Simulation summary

We ran DFT-r2SCAN on Nb6Au7 in R-3m and found that its volume of the conventional unit cell (hexagonal axes) is 697.0 Å³ and its number of atoms in the cell is 39. We ran PBE+D3(BJ) on Sn3PbI8 in P-3m1 and found that its volume of the conventional unit cell (12 atoms) is 487.2 Å³.